DFT results

| crystal | symmetry | system | functional | remark | result |
|---|---|---|---|---|---|
| AgAl3 | P4/mmm | - | DFT (PBE) | doubtful | mean Fermi velocity 9.419 10⁵ m/s |
| L12 AuCu3 | Pm-3m | at 4 GPa | DFT (PBEsol) | doubtful | mean Fermi velocity 8.276 10⁵ m/s |
| OsTi | Pm-3m | cell parameters taken from HfOs | AM05 | doubtful | mean Fermi velocity 5.132 10⁵ m/s |
| SnAgAu2 | P-6m2 | - | DFT (PBEsol) | doubtful | mean Fermi velocity 7.570 10⁵ m/s; Drude plasma energy (along c) 6.479 eV |
| L12 In3Y | - | (001) in-plane biaxial strain of -1.5% | WC | doubtful | mean Fermi velocity 7.084 10⁵ m/s |
| Cu2Ir | P-3m1 | - | DFT-LDA | doubtful | mean Fermi velocity 3.977 10⁵ m/s |
| fcc silver | - | (001) in-plane biaxial strain of -0.75% | PBEsol+SOC | - | mean Fermi velocity 14.14 10⁵ m/s |
| D022 vanadium trialuminide | - | ε = -2.4% along [110], all other strain components zero | DFT (PBE) | - | mean Fermi velocity 2.184 10⁵ m/s; energy relative to the unstrained cell 8.337 meV/atom; uniaxial stress, positive in tension -7.894 GPa |